First-principles data

orthorhombic Ba2 Bi1 Cs1 O5 in Immm
functional: r2SCAN meta-GGA
mean Bader basin volume V_Bader of Cs: 33.7 Å3
mean Bader basin volume V_Bader of Ba: 24.7 Å3
mean Bader basin volume V_Bader of Bi: 12.8 Å3
mean Bader basin volume V_Bader of O: 15.9 Å3

rhombohedral O8 Pb1 Se2 Tl2 in R-3m
functional: TM
cell volume per atom: 16 Å³ per atom

hexagonal As1 Ni2 S1 in P-6m2
functional: DFT (PBEsol)
cell volume per atom: 13 Å³ per atom

tetragonal Dy1 Ir2 Si2 in P4/nmm
functional: r2SCAN meta-GGA
remark: metallic, and in good metals electrons carry most of the heat
electronic thermal conductivity κe at room temperature estimated using the Wiedemann-Franz law: 18 W m-1 K-1
bulk/shear modulus ratio: 2.77
vl: 4.90 km s⁻¹
transverse elastic wave velocity vt: 2.42 km s⁻¹
mean acoustic wave velocity: 2.72 km s⁻¹
Debye temperature TD: 318 K
minimum lattice thermal conductivity: 0.84 W m-1 K-1